When V4O9 in Pnma is calculated with PBEsol+DMFT at 600 K, the percentage of magnetic-ion-derived states at the poorer edge of the DMFT gap E_g, reported as 0 if E_g is zero or set by a wide band is 0.00 %.